Simulation summary

Compound & Space group & Method & Result \\
\hline
EuK$_{2}$SiSe$_{5}$ & P2$_{1}$/c & optB88-vdW & unit-cell volume (Z = 4) 1018 Å³ \\
Zn2SSe & P-4m2 & DFT (PBE) & unit-cell volume 174.7 Å³; number of formula units Z 2; volume per atom 21.84 Å³ \\
V$_{2}$AgO$_{5}$ & Pnma & r²SCAN+U & unit cell volume (Z = 4) 441.6 Å³ \\
In$_{2}$K$_{9}$Cs$_{3}$As$_{6}$ & Pm & DFT (PBE) & unit cell volume 729.9 Å³; number of formula units Z 1 \\
In$_{6}$Rb$_{3}$Cs$_{3}$Sb$_{4}$Te$_{8}$ & P$\bar{1}$ & r²SCAN+rVV10 & unit-cell volume 1916 Å³; number of formula units Z 2 \\
GaYP$_{2}$ & P$\bar{4}$m2 & DFT (r2SCAN) & cell volume (Z = 1) 102.2 Å³ \\
HgMgSe$_{2}$ & Cm & DFT (r2SCAN) & volume of the unit cell 445.3 Å³; number of formula units Z 4 \\
TaAlSr$_{2}$O$_{6}$ & P4/mmm & DFT (PBEsol) & conventional cell volume (Z = 1) 120.1 Å³ \\
Li3PSe4 & I-42m & HISS & unit cell volume (16 atoms) 364.6 Å³ \\
GaInSc$_{2}$Se$_{6}$ & P$\bar{3}$m1 & DFT (LDA) & conventional cell volume 246.0 Å³; number of atoms in the cell 10 \\
WNb$_{2}$TiN$_{4}$ & Pmm2 & r²SCAN+SOC & conventional cell volume (Z = 1) 81.45 Å³; volume per atom 10.18 Å³ \\
PtNb & P4/mmm & HISS & unit-cell volume 31.73 Å³; number of atoms in the cell 2 \\
MoNbZr & Imma & DFT (PBEsol) & unit cell volume (12 atoms) 223.7 Å³; volume per atom 18.64 Å³ \\
BiBaO$_{2}$I & Cmcm & DFT (r2SCAN) & volume of the unit cell (20 atoms) 511.4 Å³ \\
NbW3SSe7 & P3m1 & GFN1-xTB (tight binding) & volume of the conventional unit cell (Z = 1) 219.5 Å³ \\
Si$_{5}$GeC$_{2}$ & I$\bar{4}$2m & PET-OMAD-S (machine-learned potential) & cell volume 236.4 Å³; number of formula units Z 2 \\
Nb$_{2}$AsP & P$\bar{6}$m2 & MACE-MPA-0 (machine-learned potential) & unit cell volume 65.48 Å³; number of formula units Z 1 \\
Ta$_{2}$Ba$_{4}$O$_{9}$ & P6$_{3}$/m & DFT (r2SCAN) & volume of the unit cell (30 atoms) 531.7 Å³ \\
Sn$_{2}$Sc$_{2}$O$_{7}$ & C2/m & MACE-MPA-0 (machine-learned potential) & conventional cell volume (Z = 2) 326.3 Å³; volume per atom 14.83 Å³ \\
Ga$_{3}$AgLa & I$\bar{4}$m2 & DFT (r2SCAN) & unit cell volume (10 atoms) 204.3 Å³ \\
Cd$_{8}$PbAg$_{16}$Si$_{7}$Se$_{24}$S$_{8}$ & Cm & HSEsol & cell volume V 3122 Å³; number of atoms in the cell 128; volume per atom 24.39 Å³ \\
ZnFe$_{5}$Hf$_{6}$ & Immm & DFT (r2SCAN) & cell volume V 381.8 Å³; number of atoms in the cell 24 \\
ReW$_{2}$TaB$_{2}$ & Fmm2 & DFT (r2SCAN) & unit cell volume 296.9 Å³; number of formula units Z 4 \\
Mo$_{2}$NiO$_{7}$ & P$\bar{1}$ & r²SCAN+U+rVV10 & unit-cell volume 473.6 Å³; number of atoms in the cell 40 \\
Pd$_{3}$NaH & Pm$\bar{3}$m & DFT (PBE) & unit cell volume (Z = 1) 67.70 Å³ \\
Ni$_{2}$MgYGe$_{2}$ & P$\bar{3}$m1 & DFT (r2SCAN) & unit cell volume 97.74 Å³; number of atoms in the cell 6 \\
Hf$_{4}$BP$_{3}$ & Pm$\bar{3}$m & DFT (PBEsol) & volume of the unit cell (8 atoms) 132.4 Å³ \\
Mg$_{2}$Sr$_{3}$BaAs$_{4}$ & Cm & DFT (PBEsol) & cell volume (20 atoms) 580.0 Å³ \\
AlWMoTi$_{3}$ & I4/mmm & r²SCAN+rVV10 & conventional cell volume 382.6 Å³; number of atoms in the cell 24 \\
Ba8RhPtAu2 & P2/m & DFT (r2SCAN) & cell volume V (12 atoms) 546.8 Å³ \\
CdNiMn$_{2}$Sb$_{2}$ & R3m & MACE-MPA-0 (machine-learned potential) & conventional cell volume (hexagonal axes) 389.7 Å³; number of atoms in the cell 18; volume per atom 21.65 Å³ \\
In$_{3}$Se$_{3}$S & R$\bar{3}$m & DFT (LDA) & volume of the unit cell (hexagonal axes, Z = 6) 1082 Å³; volume per atom 25.76 Å³ \\